Compound	Symmetry	System	Functional	Result
tetragonal scheelite BiVO4	I41/a	+2% uniaxial strain along [001], other dimensions held	GW (G₀W₀@r²SCAN)	calculated min. direct gap 3.599 eV
monoclinic VSbO$_{4}$	P2$_{1}$/c	at a temperature of 300 K	r²SCAN	Λ$_{median}$ of heat-carrying phonons 79 nm; median group velocity v$_{g}$ of the heat carriers 4.1 km s⁻¹; median relaxation time τ of the heat carriers 17 ps